First-principles data

[DFT-PBEsol] YPd5Te (space group P4/mmm), neutral Y vacancy, 28-atom cell: density of states within about 0.4 eV of the Fermi level = 0.366 states/eV per atom
[OFR2] Hf₂In₃Rh₂Sc (space group Ama2): density of states within about 0.4 eV of the Fermi level = 0.530 states/eV per atom
[hybrid DFT (HSE06)] VWGe4 (space group C2/m): density of states within about 0.4 eV of the Fermi level = 0.286 states/eV per atom
[DFT (r2SCAN)] PtS₃SnTe (space group Cm), neutral antisite tellurium on the tin sublattice (site 2 of 2), 24-atom host supercell: density of states within about 0.4 eV of the Fermi level = 0.123 states/eV per atom